First-principles data

At the r2SCAN+rVV10 level, Hg2AsCl [#51] shows a unit cell volume of 221.8 Å³ and a number of formula units Z of 2.
According to r2SCAN+D3(BJ)-ATM, CuZrP2 [#129] has a volume of the unit cell of 119.1 Å³ and a number of atoms in the cell of 8.